Simulation summary

Ga4SbAs3 (space group P-43m) was studied in r²SCAN+rVV10, where its bulk modulus equals 69 GPa.